Q: What does DFT (r2SCAN) give for SrCa6Mg5 [Cmmm]?
A: The CIE L* is 84, the a* value is 1, the CIELAB b* (+ yellow, − blue) is 4 and the C*ab is 4.

Task: estimate the r²SCAN+rVV10 result for Cd2TeSe [P-4m2].
Answer: G 14 GPa and Young's modulus E 38 GPa